Formula; Space group; Functional; Result
tetragonal AgSn5Sb4; I4/mmm; r²SCAN+rVV10; "shear modulus μ 20.2 GPa; Young's modulus 54.3 GPa; Poisson's ratio 0.35; crystallographic density Dx 7.18 g/cm^3; bulk modulus (K) 58.9 GPa; universal anisotropy index A^U 7.4"
rhombohedral Ni4P3S5; R3; DFT (r2SCAN); "shear modulus μ 68.1 GPa; Young's modulus 169 GPa; Poisson's ratio 0.24; crystallographic density Dx 4.67 g/cm^3; bulk modulus (K) 108 GPa; universal anisotropy index A^U 0.01"
Sc2Co2Ga; Immm; DFT (r2SCAN); "shear modulus μ 48.1 GPa; Young's modulus 127 GPa; Poisson's ratio 0.32; crystallographic density Dx 5.87 g/cm^3; bulk modulus (K) 114 GPa; universal anisotropy index A^U 0.65"
CaCu2GeSe4; I-42m; DFT (r2SCAN); "shear modulus μ 12.8 GPa; Young's modulus 35.5 GPa; Poisson's ratio 0.39; crystallographic density Dx 4.81 g/cm^3; bulk modulus (K) 49.0 GPa; universal anisotropy index A^U 1.3"
HfZn3; Cmcm; DFT (r2SCAN); "shear modulus μ 68 GPa; Young's modulus 172 GPa"
tetragonal Ca7Bi3N2; I4/mmm; r²SCAN+rVV10; "shear modulus μ 31.6 GPa; Young's modulus 78.9 GPa; Poisson's ratio 0.25; crystallographic density Dx 5.14 g/cm^3; bulk modulus (K) 52.8 GPa; universal anisotropy index A^U 0.43"
monoclinic Ba2AuP2; C2/m; r²SCAN+rVV10; "shear modulus μ 30.9 GPa; Young's modulus 78.5 GPa; Poisson's ratio 0.27; crystallographic density Dx 6.49 g/cm^3; bulk modulus (K) 56.3 GPa; universal anisotropy index A^U 0.32"
tetragonal Mg2PdSn; P4/mmm; DFT (r2SCAN); "shear modulus μ 17.2 GPa; Young's modulus 47.6 GPa; Poisson's ratio 0.38; crystallographic density Dx 5.86 g/cm^3; bulk modulus (K) 63.9 GPa; universal anisotropy index A^U 0.81"
TlCuSe4; P212121; r²SCAN+rVV10; "shear modulus μ 13 GPa; Young's modulus 34 GPa"
tetragonal SrYIn2; P4/mmm; DFT (r2SCAN); "shear modulus μ 21.8 GPa; Young's modulus 55.8 GPa; Poisson's ratio 0.28; crystallographic density Dx 5.67 g/cm^3; bulk modulus (K) 42.6 GPa; universal anisotropy index A^U 2.9"
tetragonal HfTiZnGa; I-4m2; DFT (r2SCAN); "shear modulus μ 62.3 GPa; Young's modulus 159 GPa; Poisson's ratio 0.28; crystallographic density Dx 9.00 g/cm^3; bulk modulus (K) 119 GPa; universal anisotropy index A^U 0.96"
tetragonal ErCoC; P42/mmc; DFT (PBEsol); "shear modulus μ 66 GPa; Young's modulus 173 GPa"
monoclinic Sb2SeS2; C2/m; r²SCAN+rVV10; "shear modulus μ 10.8 GPa; Young's modulus 27.5 GPa; Poisson's ratio 0.28; crystallographic density Dx 4.84 g/cm^3; bulk modulus (K) 15.7 GPa; universal anisotropy index A^U 5.3"
Sc2Pt3Si2; Pbam; DFT (r2SCAN); "shear modulus μ 98.2 GPa; Young's modulus 249 GPa; Poisson's ratio 0.27; crystallographic density Dx 10.8 g/cm^3; bulk modulus (K) 179 GPa; universal anisotropy index A^U 0.13"
pyrophanite (MnTiO3); -; r²SCAN+U; "shear modulus μ 69 GPa; Young's modulus 183 GPa"
tetragonal BaGa2Te4; P4/nbm; r²SCAN+rVV10; "shear modulus μ 15.2 GPa; Young's modulus 38.1 GPa; Poisson's ratio 0.25; crystallographic density Dx 5.38 g/cm^3; bulk modulus (K) 25.5 GPa; universal anisotropy index A^U 0.20"
monoclinic K2BeO2; P21/c; DFT (r2SCAN); "shear modulus μ 13.5 GPa; Young's modulus 36.5 GPa; Poisson's ratio 0.35; crystallographic density Dx 2.49 g/cm^3; bulk modulus (K) 38.4 GPa; universal anisotropy index A^U 1.3"
monoclinic Ti4Zn5Ga; C2/m; DFT (r2SCAN); "shear modulus μ 56.9 GPa; Young's modulus 146 GPa; Poisson's ratio 0.28; crystallographic density Dx 6.43 g/cm^3; bulk modulus (K) 112 GPa; universal anisotropy index A^U 1.6"
tetragonal Ta2VRu; P4/mmm; DFT (r2SCAN); "shear modulus μ 110 GPa; Young's modulus 287 GPa; Poisson's ratio 0.30; crystallographic density Dx 13.7 g/cm^3; bulk modulus (K) 241 GPa; universal anisotropy index A^U 0.03"
α-VO(SO4); -; r²SCAN+U+rVV10; "shear modulus μ 57 GPa; Young's modulus 131 GPa"
rhombohedral Sc8CTe3S3; R-3m; DFT (r2SCAN); "shear modulus μ 49.7 GPa; Young's modulus 122 GPa; Poisson's ratio 0.22; crystallographic density Dx 4.33 g/cm^3; bulk modulus (K) 73.2 GPa; universal anisotropy index A^U 0.29"
orthorhombic CsRbCu2TiO4; Ima2; r²SCAN+rVV10; "shear modulus μ 12 GPa; Young's modulus 32 GPa"
orthorhombic Y3TaN4; Cmmm; DFT (r2SCAN); "shear modulus μ 151 GPa; Young's modulus 366 GPa; Poisson's ratio 0.21; crystallographic density Dx 7.90 g/cm^3; bulk modulus (K) 209 GPa; universal anisotropy index A^U 0.06"
tetragonal Ti2CrB2; P4/mbm; DFT (r2SCAN); "shear modulus μ 180 GPa; Young's modulus 420 GPa; Poisson's ratio 0.16; crystallographic density Dx 5.23 g/cm^3; bulk modulus (K) 208 GPa; universal anisotropy index A^U 0.09"